DFT results

Calculations on C20H14S2 in P-1 with r2SCAN+rVV10 yield a mean Bader charge (C) of -0.06 e, a mean Bader charge (H) of 0.06 e and a mean Bader charge (S) of 0.17 e.
With DFT-r2SCAN, we obtain for InAcO2Se in P21/m a formation energy of -2.4 eV per atom.
Calculations on In3Pt2 in P-3m1 with DFT-r2SCAN yield a density of 12.13 g/cm³, an energy above competing phases of 14 meV/atom, a cohesive energy of 4.31 eV/atom and a states at Fermi level of 0.20 per eV per atom.
With DFT-r2SCAN, we obtain for CeKB12 in Fm-3m a magnetisation of 0.077 T.